- monoclinic Ba2ClCsS4Sn (space group P2_1/c): vdW-DF3-opt2 unit-cell volume 1095 Å³, number of formula units Z 4
- tetragonal PbSSe4Zn4 (space group I-4m2): r2SCAN+rVV10 unit-cell volume (20 atoms) 487.4 Å³
- HfO2 (space group P42/nmc): revPBE unit-cell volume 68.73 Å³, number of formula units Z 2
- hexagonal IrLi2N (space group P6/mmm): r2SCAN unit-cell volume 49.88 Å³, number of formula units Z 1
- rhombohedral BiO3Ru (space group R3c): PBEsol unit-cell volume (hexagonal axes) 353.4 Å³, number of formula units Z 6
- orthorhombic Zn3Zr2 (space group Fdd2): r2SCAN unit-cell volume 707.0 Å³, number of formula units Z 8, volume per atom 17.67 Å³
- Heusler NiRh2Sn: PBEsol unit-cell volume 229.1 Å³, number of formula units Z 4
- SiC (space group P-6m2): PBE+D3(BJ) unit-cell volume 17.69 Å³, number of atoms in the cell 2
- InGa6P7 (space group R3m): PBEsol unit-cell volume (hexagonal axes) 874.9 Å³, number of formula units Z 3, volume per atom 20.83 Å³
- gamma-Ge3N4 (space group Fd-3m): r2SCAN unit-cell volume 554.4 Å³, number of atoms in the cell 56, volume per atom 9.900 Å³
- orthorhombic HRhS2 (space group Pmn2_1): r2SCAN+rVV10 unit-cell volume (8 atoms) 125.5 Å³
- tetragonal iron trigallide (space group P4_2/mnm): MACE-MPA-0 (a learned potential that was trained on PBE), at its own relaxed structure and not DFT's unit-cell volume (16 atoms) 253.4 Å³
- ThCoPb (space group P-62m): r2SCAN unit-cell volume (9 atoms) 197.3 Å³, volume per atom 21.92 Å³
- HfNbO4 (space group P21): PBEsol unit-cell volume (12 atoms) 127.3 Å³
- monoclinic Cd2F5Na (space group C2/c): r2SCAN unit-cell volume (Z = 4) 455.7 Å³, volume per atom 14.24 Å³
- tetragonal diindium pentatelluride (space group I4/m): r2SCAN unit-cell volume 505.2 Å³, number of atoms in the cell 14
- trigonal Cd3HgS3Te (space group P3m1): MACE-MPA-0 (machine-learned potential) unit-cell volume 231.9 Å³, number of atoms in the cell 8, volume per atom 28.99 Å³
- rhombohedral Al2CaP2 (space group R-3m): WC unit-cell volume (hexagonal axes) 317.6 Å³, number of atoms in the cell 15, volume per atom 21.17 Å³
- orthorhombic Nb2TaW5 (space group Cmcm): PET-MAD-S 1.6 (machine-learned potential) unit-cell volume (Z = 4) 533.9 Å³, volume per atom 16.68 Å³
- rhombohedral cadmium carbodiimide (space group R-3m): vdW-DF3-opt1 unit-cell volume (hexagonal axes, 12 atoms) 157.9 Å³
- ZrMn6GaSn5 (space group P-6m2): PBE unit-cell volume (13 atoms) 219.6 Å³
- monoclinic Li4O6PbPt (space group C2): r2SCAN unit-cell volume (24 atoms) 245.0 Å³, volume per atom 10.21 Å³
- CsSbWO6 (space group Imma): PET-MAD-S 1.6+D3(BJ) (machine-learned potential) unit-cell volume 545.4 Å³, number of atoms in the cell 36
- tetragonal Be3Ni4 (space group P4/mmm): r2SCAN unit-cell volume (7 atoms) 65.59 Å³